At the GGA-PBEsol level, Ca1 O6 Pb2 Ti1 (F-43m, cubic) (in the CaZrPb2O6 lattice) shows a threshold energy for strong absorption (10 per micrometer) of 2.520 eV, an optical reflectivity at a wavelength of 589 nm of 28.05 %, a real refractive index (589 nm) of 3.248, an Im(ñ) at 589 nm of 0.100, a real refractive index (193 nm) of 1.735 and an Im(ñ) at 193 nm of 1.837.
According to r2SCAN+rVV10, Br1 Ga1 I1 (P1, triclinic) has a minimum Ga–Br interatomic distance of 2.31 Å, a NN Ga–Ga separation of 2.42 Å and a minimum Ga–I interatomic distance of 2.51 Å.
According to r2SCAN+rVV10, ZnBe3Se4 (P-43m) has a mean atomic volume of 18 Å³/atom.
At the r²SCAN level, the (101) Au1 Ca1 Ga1 surface (Pnma, orthorhombic) (terminated by Ca2Au over Ga) shows a displacement of surface calcium atoms away from the middle of the slab of 0.00 Å and a displacement of surface gold atoms away from the middle of the slab of -0.30 Å.